Calculated properties

r2SCAN predicts that orthorhombic lithium metagermanate in Cmc21, #36 has a volume of the conventional unit cell of 253.4 Å³ and a number of formula units Z of 4. r2SCAN predicts that orthorhombic Sc3InN4 in Pmmn, #59 has a unit cell volume of 187.1 Å³ and a number of formula units Z of 2. r²SCAN+U predicts that Na2NiSiO4 in Pc has a unit cell volume of 201.0 Å³, a number of atoms in the cell of 16 and a volume per atom of 12.56 Å³. PBE+U gives Ni2PtO4 in Cmmm a unit cell volume of 161.4 Å³ and a number of atoms in the cell of 14.